First-principles data

When FeB-type TiSi [Pnma] is calculated with PET-OMat-S (machine-learned potential), the unit cell volume (8 atoms) is 119.6 Å³ and the volume per atom is 14.95 Å³. When calcium titanate (CaTiO<sub>3</sub>) [R3m, No. 160] is calculated with PBEsol, the unit cell volume (hexagonal axes, 15 atoms) is 173.6 Å³. When gold (Au) [I4/mmm, No. 139] is calculated with PBEsol, the cell volume is 34.88 Å³ and the number of atoms in the cell is 2. When NbLiCu<sub>4</sub> [F-43m, No. 216] is calculated with PET-OMat-S (machine-learned potential), the conventional cell volume (24 atoms) is 321.5 Å³. We ran vdW-DF-C09 on Cd<sub>2</sub>HgZn<sub>3</sub>Se<sub>6</sub> [P3m1, No. 156] and found that its unit cell volume is 303.0 Å³ and its number of atoms in the cell is 12. When NaSrSb [P-62m] is calculated with PBEsol, the cell volume V is 279.6 Å³ and the number of atoms in the cell is 9. When KTlO<sub>2</sub> [R-3m, No. 166] is calculated with rev-vdW-DF2, the conventional cell volume (hexagonal axes) is 190.9 Å³, the number of atoms in the cell is 12 and the volume per atom is 15.91 Å³. We ran r²SCAN on CrNi<sub>2</sub>Ga<sub>2</sub> [P4/nmm, No. 129] and found that its conventional cell volume is 972.0 Å³, its number of formula units Z is 16 and its volume per atom is 12.15 Å³. We ran PBEsol on La<sub>2</sub>Mn<sub>2</sub>CGe<sub>2</sub> [C2/m, No. 12] and found that its cell volume is 252.2 Å³ and its number of atoms in the cell is 14. When BaAg5 [F-43m] is calculated with r2SCAN-L, the unit-cell volume is 538.3 Å³, the number of atoms in the cell is 24 and the volume per atom is 22.43 Å³. When wurtzite germanium carbide is calculated with PET-OMAD-S+D3(BJ) (machine-learned potential), the volume of the conventional unit cell is 46.72 Å³, the number of formula units Z is 2 and the volume per atom is 11.68 Å³. When tetracyanoethylene (C<sub>6</sub>N<sub>4</sub>) [P2<sub>1</sub>/c, No. 14] is calculated with r2SCAN+rVV10, the unit cell volume (20 atoms) is 297.2 Å³.